Simulation summary

Crystal & Symmetry & Functional & Remark & Result \\
\hline
Bi$_{5}$SbS$_{4}$Te$_{5}$ & P3m1 & r2SCAN+D3(BJ) & - & unit cell volume (15 atoms) 455.7 Å³ \\
InAlSb$_{2}$ & Cm & PET-MAD-S 1.6 (machine-learned potential) & - & unit cell volume 770.5 Å³; number of formula units Z 6 \\
MgIr2O6 & Cmmm & MACE-MPA-0 (machine-learned potential) & - & unit cell volume (Z = 4) 399.8 Å³; volume per atom 11.11 Å³ \\
MgZn$_{3}$O$_{4}$ & P3m1 & GGA-PBEsol & - & unit cell volume 94.89 Å³; number of formula units Z 1 \\
InGaN2 & Cm & PBE+D3(BJ) & - & unit cell volume (16 atoms) 220.0 Å³ \\
AlB2-type ZrB$_{2}$ & P6/mmm & r2SCAN+SOC & - & unit cell volume 30.85 Å³; number of formula units Z 1 \\
FrZnI$_{3}$ & Cmc2$_{1}$ & PET-MAD-S 1.6 (machine-learned potential) & doubtful: it relaxed to a cell whose proportions differ from the given one's by over 8% & unit cell volume 895.5 Å³; number of atoms in the cell 20 \\
Mg$_{2}$ZnO$_{3}$ & P2$_{1}$/m & RPBE & - & unit cell volume 121.1 Å³; number of formula units Z 2; volume per atom 10.09 Å³ \\
Au2ZnGeS2Se2 & Fmm2 & DFT-LDA & - & unit cell volume (32 atoms) 714.4 Å³; volume per atom 22.33 Å³ \\
In$_{2}$Ga$_{3}$ & I4mm & r²SCAN & - & unit cell volume 226.2 Å³; number of formula units Z 2 \\
Mg6V4As2O21 & C2 & r²SCAN & - & unit cell volume 790.7 Å³; number of formula units Z 2 \\
HfTi$_{2}$V$_{2}$N$_{5}$ & Immm & GGA-PBEsol & - & unit cell volume (20 atoms) 189.1 Å³ \\
SnO$_{2}$ & Pbca & rigid-ion Morse (force field) & - & unit cell volume (Z = 8) 298.3 Å³ \\
Li2SiO3 & Cmc21 & r²SCAN & - & unit cell volume 234.0 Å³; number of formula units Z 4 \\
Cs15KTa8I48 & F-43m & r2SCAN+rVV10 & - & unit cell volume 12050 Å³; number of formula units Z 4 \\
rock-salt GeSe & - & GGA-PBEsol & - & unit cell volume 171.7 Å³; number of atoms in the cell 8; volume per atom 21.46 Å³ \\
Ba3V2O3S4 & P63 & r²SCAN & - & unit cell volume (Z = 2) 536.6 Å³ \\
GaBi & Fm$\bar{3}$m & HSE & - & unit cell volume 208.1 Å³; number of formula units Z 4 \\
HfScRh$_{2}$Cu$_{2}$Si$_{4}$ & C222 & r2SCAN+SOC & - & unit cell volume (Z = 2) 293.9 Å³ \\
1T-Ta2CS2 & P-3m1 & r2SCAN+rVV10 & - & unit cell volume 80.10 Å³; number of formula units Z 1; volume per atom 16.02 Å³ \\
α-Co & P6$_{3}$/mmc & PET-OMat-S (machine-learned potential) & - & unit cell volume 21.58 Å³; number of atoms in the cell 2; volume per atom 10.79 Å³ \\
KAcCoO$_{4}$ & P2$_{1}$/m & r2SCAN+U & - & unit cell volume 287.0 Å³; number of formula units Z 2 \\
CsGaBr$_{4}$ & Pnma & HSE & - & unit cell volume (Z = 4) 984.5 Å³ \\
B2 YAg & - & r²SCAN & - & unit cell volume 47.64 Å³; number of formula units Z 1 \\